Calculated properties

W4Mo (R-3m); PET-OMAD-S (machine-learned potential); volume of the unit cell (hexagonal axes, 15 atoms) 234.5 Å³